Calculated properties

compound; symmetry; system; method; calculated Eg [eV]
Ag18ZnN6Se5O18; P1, No. 1; -; HSE06; 0.44
Ba2P2O7; P1, No. 1; -; HSE06; 7.22
calcium neptunium oxide CaNp4O12; C2/m, No. 12; -; r2SCAN+U; 1.36
C10H6S2; P-1; at 4 GPa; rVV10; 1.93